DFT results

[DFT-r2SCAN] NiAu4S3 (space group #12): cell volume (Z = 4) = 807.4 Å³
[DFT-r2SCAN] Ba2Sr2BeO5 (space group #11): cell volume (Z = 2) = 357.0 Å³
[DFT-r2SCAN] Sr4CaTe5 (space group R-3m): cell volume (hexagonal axes) = 1102 Å³, number of formula units Z = 3
[SevenNet-l3i5 (machine-learned potential)] Sc2Al3SiGe (space group #1): cell volume = 123.0 Å³, number of atoms in the cell = 7
[SevenNet-0 (machine-learned potential)] SrGdCu10 (space group P6/mmm): cell volume = 186.6 Å³, number of atoms in the cell = 12
[r2SCAN+U] tetragonal bilayer Ruddlesden–Popper La3Ni2O7: cell volume = 301.0 Å³, number of formula units Z = 2
[DFT-r2SCAN] Sr3Au8Al3 (space group #12): cell volume = 607.0 Å³, number of formula units Z = 2, volume per atom = 21.68 Å³
[DFT-PBEsol] HfTiGa4Al6 (space group I-42m): cell volume (24 atoms) = 408.3 Å³
[DFT (LDA)] ordered In0.875Ga0.125As (space group #6): cell volume = 428.8 Å³, number of atoms in the cell = 16
[optB88-vdW] Ag2Ni3As (space group #166): cell volume (hexagonal axes, Z = 3) = 250.5 Å³, volume per atom = 13.91 Å³
[PET-MAD-S 1.6 (machine-learned potential)] CsTcF6 (space group #166): cell volume (hexagonal axes, Z = 3) = 432.4 Å³
[r2SCAN+D4] β-GaS: cell volume (Z = 4) = 173.0 Å³
[r2SCAN+rVV10] KLi2TaS4 (space group #40): cell volume = 828.5 Å³, number of atoms in the cell = 32
[r2SCAN+rVV10] K2SnBr6 (space group P21): cell volume (Z = 2) = 598.1 Å³
[PET-OMat-S+D3(BJ) (machine-learned potential)] GeSi2N4 (space group #6): cell volume = 155.2 Å³, number of formula units Z = 2
[DFT-PBE] CdZnTe2 (space group #166): cell volume (hexagonal axes) = 316.7 Å³, number of formula units Z = 3